DFT results

- Ge₂As₂Te₅ (P3̄m1, no. 164): HSE06 with spin-orbit coupling HSE06 band gap including spin–orbit coupling 0.22 eV, E_inv (HSE06, negative for inverted bands) 0.25 eV
- Bi₄Po₃ (R3̄m, no. 166): HSE06 with spin-orbit coupling HSE06 band gap including spin–orbit coupling 0.00 eV, E_inv (HSE06, negative for inverted bands) -0.36 eV, topological bandgap E_g,topo (HSE06) 0.00 eV